Simulation summary

Calculations on Be1 Fe3 Ti2 in P6_3/mmc with DFT-r2SCAN yield a theoretical density of 6.12 g/cc, an energy relative to competing phases of 21 meV atom⁻¹, a cohesive energy per atom of 4.75 eV per atom and a density of states at the Fermi level of 0.58 per eV per atom.
With PET-OMat-S (machine-learned potential), we obtain for Al1 B1 P2 in P-4m2 a lowest zone-center optical phonon frequency (negative if imaginary) of 203.9 cm^-1.